compound  space group  theory  result
KGeBrF2  P21/m  r2SCAN+rVV10  electron m* (∥ a) 0.34 m₀; electron effective mass along b 4.2 m₀
Cl₄CrLi₂  C2/m, No. 12  r2SCAN+U  electron effective mass along b 2.0 m₀; electron effective mass me* at 20° to [101] 2.1 m₀; electron effective mass me* at 17° to [101̄] 32 m₀
AsKS₃  P2₁, No. 4  r2SCAN+rVV10  me* (10° from [100]) 0.58 m₀; electron effective mass along b 0.62 m₀; electron m* at 10° relative to the a–b plane normal 0.99 m₀
CdH₂O₇P₂  C2/c, No. 15  r²SCAN  electron effective mass me* at 20° to [101̄] 0.48 m₀; electron effective mass along b 0.49 m₀; electron effective mass me* at 4° to [101] 0.54 m₀